Crystal & Space group & Case & Method & Result \\
\hline
SrPdTeO6 & P312 & - & r2SCAN meta-GGA & shear modulus G 48.3 GPa; Young's modulus 126 GPa; ν 0.30; mass per unit volume 5.47 g/cm^3; inverse volume compressibility 97.4 GPa; universal anisotropy index (5G_V/GR + KV/KR − 6) 0.73 \\
Pb2CuO2H2Cl3 & I41/acd, no. 142 & - & r2SCAN+rVV10 & O–H nearest-neighbor distance 0.97 Å; Cu–Cl nearest-neighbor distance 2.31 Å; Pb–O nearest-neighbor distance 2.37 Å \\
LaF (lanthanum monofluoride) & P-3m1, no. 164 & NSP calculation & r2SCAN meta-GGA & mass per unit volume 5.69 g/cm^3; cohesive energy of the solid 5.35 eV per atom; density of states at the Fermi level 0.563 per eV per atom \\
intermetallic Ca4Co3In16 & P4/mmm, no. 123 & - & r2SCAN meta-GGA & enthalpy of formation -0.26 eV per atom \\